Nd5O4(TeO3)2Cl3 (C2/m, No. 12) was studied in the Bethe-Salpeter equation for an X-ray absorption spectrum (on r2SCAN's bands) (remark: at one of Cl's 2 sites), where its BSE absorption cross-section at the first Cl K-edge peak equals 0.19 Mb.